{"formula": "Pt2Bi", "sg": "P4/nmm", "xc": "PET-OMAD-S (machine-learned potential)", "volume of the unit cell [Å³]": 115.2, "number of formula units Z": 2}
{"formula": "Dy5Co(BO3)6", "sg": "P-3", "xc": "DFT (r2SCAN)", "volume of the unit cell (Z = 1) [Å³]": 333.0}